{"formula": "NH₄VBP₂O₈(OH)", "sg": "P2₁/c, No. 14", "xc": "r2SCAN+U", "ΔE_hull [meV/atom]": 0.0, "volumetric mass density [g/cc]": 2.57, "experiment": "density = 2.579 g/cm³ (monoclinic, single crystal, calculated from X-ray cell)"}
{"formula": "Rb₂Pb(CO₃)₂", "sg": "R3̄m, No. 166", "xc": "r²SCAN", "ΔE_hull [meV/atom]": 16, "cohesive energy per atom [eV/atom]": 5.02, "volumetric mass density [g/cc]": 4.66, "energy of formation including the spin-orbit interaction [eV/atom]": -1.665}
{"formula": "C₁₆H₁₃N₃O₅S", "sg": "P1̄, No. 2", "xc": "r2SCAN+rVV10", "ΔE_hull [meV/atom]": 313, "cohesive energy per atom [eV/atom]": 5.06, "volumetric mass density [g/cc]": 1.65}
{"formula": "Rb₃Y₂AcSe₆", "sg": "C2/m, No. 12", "xc": "r2SCAN+rVV10", "ΔE_hull [meV/atom]": 14, "cohesive energy per atom [eV/atom]": 4.65, "volumetric mass density [g/cc]": 4.89, "energy of formation including the spin-orbit interaction [eV/atom]": -2.044}
{"formula": "C3H10Cl2N2Pt", "sg": "Pbcm", "xc": "r2SCAN+rVV10", "ΔE_hull [meV/atom]": 139, "cohesive energy per atom [eV/atom]": 3.97, "volumetric mass density [g/cc]": 3.11, "energy of formation including the spin-orbit interaction [eV/atom]": -0.364}
{"formula": "Ba₂MnZrS₅", "sg": "Cmc2₁, No. 36", "xc": "r2SCAN+rVV10", "ΔE_hull [meV/atom]": 30, "cohesive energy per atom [eV/atom]": 5.24, "volumetric mass density [g/cc]": 4.29}
{"formula": "C₁₃H₁₃AgN₄O₄S", "sg": "P1̄, No. 2", "xc": "r2SCAN+rVV10", "ΔE_hull [meV/atom]": 314, "cohesive energy per atom [eV/atom]": 4.80, "volumetric mass density [g/cc]": 2.01}
{"formula": "GdCu₃(OH)₆Cl₃", "sg": "P3̄m1, No. 164", "xc": "r²SCAN", "ΔE_hull [meV/atom]": 0.0, "cohesive energy per atom [eV/atom]": 4.01, "volumetric mass density [g/cc]": 4.11}
{"formula": "MgCoO₃", "sg": "Pnma, No. 62", "xc": "r2SCAN+U", "ΔE_hull [meV/atom]": 170, "volumetric mass density [g/cc]": 4.96}
{"formula": "rock-salt LiCl", "sg": "Fm-3m", "xc": "r²SCAN", "ΔE_hull [meV/atom]": 0.0, "cohesive energy per atom [eV/atom]": 3.51, "volumetric mass density [g/cc]": 2.11, "experiment": "cohesive energy = 3.58 eV per atom (NaCl type), density = 2.07 g/cm³ (cubic, 298 K)"}
{"formula": "SrCuScTe₃", "sg": "Cmcm, No. 63", "xc": "r2SCAN+rVV10", "ΔE_hull [meV/atom]": 0.0, "cohesive energy per atom [eV/atom]": 4.27, "volumetric mass density [g/cc]": 5.83, "energy of formation including the spin-orbit interaction [eV/atom]": -1.299}
{"formula": "La₃ScS₆", "sg": "R3̄, No. 148", "xc": "r2SCAN+rVV10", "ΔE_hull [meV/atom]": 77, "cohesive energy per atom [eV/atom]": 5.94, "volumetric mass density [g/cc]": 3.97}
{"formula": "CaMgNp₂O₈", "sg": "Cmmm, No. 65", "xc": "r2SCAN+U", "ΔE_hull [meV/atom]": 27, "volumetric mass density [g/cc]": 6.87}
{"formula": "V₃(PO₄)₂", "sg": "P2₁/c, No. 14", "xc": "r2SCAN+U", "ΔE_hull [meV/atom]": 81, "volumetric mass density [g/cc]": 3.40}
{"formula": "CsLiCeCl₅", "sg": "C2/c, No. 15", "xc": "r2SCAN+U", "ΔE_hull [meV/atom]": 47, "volumetric mass density [g/cc]": 2.75}
{"formula": "RbNiFeF₆", "sg": "P312, No. 149", "xc": "r2SCAN+U", "ΔE_hull [meV/atom]": 19, "volumetric mass density [g/cc]": 3.53}
{"formula": "ZnInF₃", "sg": "Cmcm, No. 63", "xc": "r2SCAN+rVV10", "ΔE_hull [meV/atom]": 62, "cohesive energy per atom [eV/atom]": 3.66, "volumetric mass density [g/cc]": 5.44}
{"formula": "Pb₂MnUO₆", "sg": "C2/m, No. 12", "xc": "r2SCAN+U", "ΔE_hull [meV/atom]": 49, "volumetric mass density [g/cc]": 9.09}
{"formula": "TlCoAsCl₆", "sg": "P312, No. 149", "xc": "r2SCAN+U+rVV10", "ΔE_hull [meV/atom]": 75, "volumetric mass density [g/cc]": 3.68, "energy of formation including the spin-orbit interaction [eV/atom]": -0.889}
{"formula": "Rb₅SI₂Br", "sg": "Cmcm, No. 63", "xc": "r2SCAN+rVV10", "ΔE_hull [meV/atom]": 44, "cohesive energy per atom [eV/atom]": 2.86, "volumetric mass density [g/cc]": 3.39, "energy of formation including the spin-orbit interaction [eV/atom]": -1.559}
{"formula": "KCuBr₂F", "sg": "P2₁/m, No. 11", "xc": "r2SCAN+rVV10", "ΔE_hull [meV/atom]": 43, "cohesive energy per atom [eV/atom]": 3.25, "volumetric mass density [g/cc]": 4.10}
{"formula": "Eu₃Rh₂H₁₂", "sg": "P3̄m1, No. 164", "xc": "r²SCAN", "ΔE_hull [meV/atom]": 0.0, "cohesive energy per atom [eV/atom]": 3.26, "volumetric mass density [g/cc]": 5.98}
{"formula": "Cs₄Pm₃TmS₈", "sg": "R3̄m, No. 166", "xc": "r2SCAN+rVV10", "ΔE_hull [meV/atom]": 8, "volumetric mass density [g/cc]": 4.86}
{"formula": "Ca6Ge2O", "sg": "P21/c", "xc": "r²SCAN", "ΔE_hull [meV/atom]": 65, "cohesive energy per atom [eV/atom]": 3.71, "volumetric mass density [g/cc]": 2.96}